| crystal | symmetry | system | method | remark | atomic volume [A^3/atom] |
|---|---|---|---|---|---|
| intermetallic PtCuAl | Ama2 | - | HSE06 | - | 13.7 |
| In$_3$AlAs$_2$Bi$_2$ | P3m1 | - | HISS | - | 31.0 |
| In$_2$NP | P3m1 | ε$_{biax}$ = +1.5% in the (0001) plane | PBEsol | - | 20.4 |
| intermetallic Ti$_2$MnPt | Fm$\bar{3}$m | - | r²SCAN | - | 15.1 |
| PbY$_2$IrO$_8$ (lead yttrium iridium oxide) | Cmmm | - | r²SCAN | - | 13.8 |
| CuScAl$_4$O$_8$ (copper scandium aluminum oxide) | R3m | - | TM | - | 9.8 |
| delafossite PdCoO$_2$ | - | [0001] axis strained uniaxially by +1% | r²SCAN | - | 10.3 |
| intermetallic Sr$_2$AuZn$_4$Sn$_3$ | P$\bar{4}$m2 | - | r²SCAN | - | 23.1 |
| TlNdSe2 | R-3m | - | r2SCAN+rVV10 | - | 30.4 |
| NaCoNp$_2$S$_4$ (sodium cobalt neptunium sulfide) | Cmcm | - | r²SCAN | - | 23.1 |
| Pd$_3$InP (palladium indium phosphide) | P1 | - | r²SCAN | - | 16.8 |
| PdPt$_5$As (palladium platinum arsenide) | P4/mmm | - | r²SCAN | - | 15.9 |
| intermetallic RuPtZnAl | F$\bar{4}$3m | - | r²SCAN | - | 13.6 |
| CuMnAs (copper manganese arsenide) | P4/nmm | ε$_{biax}$ = -2% in the (001) plane | HSE12 | not the ground state; doubtful: it relaxed to a cell whose proportions differ from the given one's by over 8% | 16.0 |
| RaPbF$_6$ (radium lead fluoride) | P2$_1$/c | - | r²SCAN | - | 15.4 |
| intermetallic Ba$_2$IrPd$_3$Sn$_4$ | P$\bar{4}$m2 | - | r²SCAN | - | 24.2 |
| Y$_2$GeBr$_2$ | P$\bar{3}$m1 | - | r2SCAN+rVV10 | - | 28.8 |
| Ta2W2Cu | C2/m | - | HSE06 | - | 16.2 |
| Sc5Pt2Sb | I4/mcm | no spin | r²SCAN | - | 21.1 |
| RuGa$_{0.5}$Al$_{0.5}$ | Pm$\bar{3}$m | configurationally random alloy | r²SCAN | - | 13.4 |
| intermetallic Fe$_3$Sn$_2$Pb | P$\bar{6}$m2 | - | HSE06 | - | 20.1 |
| intermetallic HfNbMo$_2$ | P4/mmm | - | TPSS | - | 17.4 |
| Ba$_2$CaBiO$_6$ (barium calcium bismuth oxide) | Fm$\bar{3}$m | - | r²SCAN | - | 16.2 |
| SrZn$_2$GaSi (strontium zinc gallium silicide) | I4mm | - | r²SCAN | - | 19.4 |